crystal; symmetry; theory; remark; result
CaFeOS; Cmc21, No. 36; WC; -; total magnetic moment per formula unit 0.00 μB
SrReTeO6; P312, No. 149; PBEsol+SOC; another spin order may be lower; net magnetic moment per f.u. 0.88 μ_B